Computed values

Task: estimate the GGA-PBEsol result for Nb₅Se₂S₂ in C2/m.
Answer: ρ(300 K) for 8 nm × 8 nm wire 68.1 μΩ cm